Calculated properties

Sc3ZrN [Pm-3m, No. 221]
functional: r2SCAN meta-GGA
unit-cell volume (5 atoms): 95.65 Å³

ZnZrH6 [R-3m, No. 166]
functional: PET-OMAD-S (machine-learned potential)
unit cell volume (hexagonal axes): 159.3 Å³
number of formula units Z: 3